With G0W0 from r2SCAN, we obtain for V2MnAg2BaO8 [P-3, No. 147] (start: r²SCAN) a r2SCAN+G0W0 band gap of 3.01 eV, a spin-conserving Eg^dir (G0W0/r²SCAN) of 3.02 eV, a CBM spin splitting (G0W0, r²SCAN starting point) of 0.05 eV and a valence band edge spin splitting (G0W0 on r2SCAN) of 1.46 eV.